Computed values

AMSET (on r2SCAN's bands) run on trigonal K₃Na(TeO₃)₂ (space group P3̄, trigonal) finished: electron drift mobility in the photodiode = 5.1 cm2/V·s, hole drift mobility in the photodiode = 0.3 cm2/V·s
AMSET (on HSE06's bands) run on MgGeSb2 (space group I-42d), wavelength: 850, thickness: 1000, diameter: 20, bias: 1, gap: HSE06, bands: hse06 finished: electron drift mobility in the photodiode = 3048.6 cm2/V·s, hole drift mobility in the photodiode = 833.2 cm2/V·s
AMSET (on HSE06's bands) run on BiSbTe3 (space group Pnma), wavelength: 980, thickness: 1500, diameter: 30, bias: 3, gap: HSE06, bands: hse06, shift: 0.25 (remark: with an input set by hand) finished: electron drift mobility in the photodiode = 311.6 cm2/V·s, hole drift mobility in the photodiode = 61.4 cm2/V·s
AMSET (on HSE06's bands) run on orthorhombic FeGeSi (space group Cmce, orthorhombic), wavelength: 940, thickness: 600, diameter: 5, bias: 1.2, gap: HSE06, bands: hse06 finished: electron drift mobility in the photodiode = 9.8 cm2/V·s, hole drift mobility in the photodiode = 970.4 cm2/V·s
AMSET (on r2SCAN's bands) run on CeTh4O10 (space group I4/mmm) finished: electron drift mobility in the photodiode = 6.3 cm2/V·s, hole drift mobility in the photodiode = 17.6 cm2/V·s